DFT results

Within r²SCAN, tetragonal Fe-Ni compound Fe3Ni in I4/mmm, no. 139 is found to have a real part ε_1 of the complex permittivity for 633 nm light of -6.8 and an imaginary part of the dielectric constant at a wavelength of 633 nm of 23.

Within r²SCAN, monoclinic Zr-Ni-Zn compound ZrNi6Zn5 in P2/m, no. 10 is found to have a real part ε_1 of the complex permittivity for 633 nm light of -1.2 and an imaginary part of the dielectric constant at a wavelength of 633 nm of 22.

La2Rh2Sn3 in C2/m was studied in r²SCAN, where its real part ε_1 of the complex permittivity for 633 nm light equals 2.6 and its imaginary part of the dielectric constant at a wavelength of 633 nm equals 20.

tetragonal Ca-Mg-Au compound CaMg2Au2 in I4/mmm, no. 139 was studied in r²SCAN, where its real part ε_1 of the complex permittivity for 633 nm light equals -14 and its imaginary part of the dielectric constant at a wavelength of 633 nm equals 13.

cubic calcium rhodium phosphide Ca4Rh7P6 in Im-3m, no. 229 was studied in r²SCAN, where its real part ε_1 of the complex permittivity for 633 nm light equals 7.1 and its imaginary part of the dielectric constant at a wavelength of 633 nm equals 21.

Within r²SCAN, triclinic Mg-Ag-In compound Mg4Ag2In3 in P-1, no. 2 is found to have a real part ε_1 of the complex permittivity for 633 nm light of -23 and an imaginary part of the dielectric constant at a wavelength of 633 nm of 24.

Within r²SCAN, cubic magnesium tin nitride Mg3SnN in Pm-3m, no. 221 is found to have a real part ε_1 of the complex permittivity for 633 nm light of 1.6 and an imaginary part of the dielectric constant at a wavelength of 633 nm of 3.7.

orthorhombic Sc-Au-Zn compound Sc2AuZn in Pmmn, no. 59 was studied in r²SCAN, where its real part ε_1 of the complex permittivity for 633 nm light equals 0.82 and its imaginary part of the dielectric constant at a wavelength of 633 nm equals 13.

tetragonal Zr-Ni-Ru compound Zr2NiRu in P4/mmm, no. 123 was studied in r²SCAN, where its real part ε_1 of the complex permittivity for 633 nm light equals 2.0 and its imaginary part of the dielectric constant at a wavelength of 633 nm equals 18.

Sc2Au4Zn3 in C2/m was studied in r²SCAN, where its real part ε_1 of the complex permittivity for 633 nm light equals -8.0 and its imaginary part of the dielectric constant at a wavelength of 633 nm equals 14.

Within r²SCAN, CoPt in P4/nmm is found to have a real part ε_1 of the complex permittivity for 633 nm light of -17 and an imaginary part of the dielectric constant at a wavelength of 633 nm of 24.

orthorhombic Y-Ag-Al compound YAg7Al5 in Imm2, no. 44 was studied in r²SCAN, where its real part ε_1 of the complex permittivity for 633 nm light equals -5.8 and its imaginary part of the dielectric constant at a wavelength of 633 nm equals 24.

SrCa2LaIn4 in R-3m was studied in r²SCAN, where its real part ε_1 of the complex permittivity for 633 nm light equals -5.6 and its imaginary part of the dielectric constant at a wavelength of 633 nm equals 19.

tetragonal Sc-Ga-Al compound ScGaAl2 in P4/mmm, no. 123 was studied in r²SCAN, where its real part ε_1 of the complex permittivity for 633 nm light equals 12 and its imaginary part of the dielectric constant at a wavelength of 633 nm equals 40.

K3Tl2O4 in C2/c was studied in r²SCAN, where its real part ε_1 of the complex permittivity for 633 nm light equals 3.0 and its imaginary part of the dielectric constant at a wavelength of 633 nm equals 1.3.

monoclinic Y6Te2S in C2/m, no. 12 was studied in r2SCAN+rVV10, where its real part ε_1 of the complex permittivity for 633 nm light equals 0.36 and its imaginary part of the dielectric constant at a wavelength of 633 nm equals 15.